Calculated properties

| crystal | space group | theory | remark | bulk over shear modulus | longitudinal sound speed [km/s] | transverse sound speed [km/s] | mean sound speed [km/s] | Debye temperature [K] | minimum lattice thermal conductivity [W/(m K)] |
|---|---|---|---|---|---|---|---|---|---|
| SrSiN2 | I-42d, no. 122 | DFT-r2SCAN | - | 1.90 | 7.38 | 4.10 | 4.57 | 577 | 1.6 |
| CoNiP2 | Pmc21, no. 26 | DFT-r2SCAN | metallic, and in good metals electrons carry most of the heat | 2.17 | 6.57 | 3.51 | 3.92 | 513 | 1.5 |
| C32H36N2 | P-1, no. 2 | r²SCAN+rVV10 | - | 2.44 | 3.78 | 1.94 | 2.18 | 319 | 1.0 |
| Zr3Ti13 | Amm2, no. 38 | DFT-r2SCAN | metallic, and in good metals electrons carry most of the heat | 2.41 | 5.83 | 3.01 | 3.37 | 380 | 0.94 |
| Sr4MnP4 | P42/nmc, no. 137 | r²SCAN+rVV10 | metallic, and in good metals electrons carry most of the heat | 1.89 | 4.90 | 2.73 | 3.04 | 302 | 0.64 |
| Y2V3O9 | P21 | r²SCAN+U | - | 1.85 | 7.50 | 4.21 | 4.68 | 620 | 1.7 |
| Ce(HPO3)2 | P-3m1, no. 164 | r²SCAN+rVV10 | - | 2.06 | 4.17 | 2.26 | 2.53 | 316 | 0.85 |
| Ag5Zn6 | Immm, no. 71 | DFT-r2SCAN | metallic, and in good metals electrons carry most of the heat | 3.92 | 3.81 | 1.66 | 1.88 | 222 | 0.63 |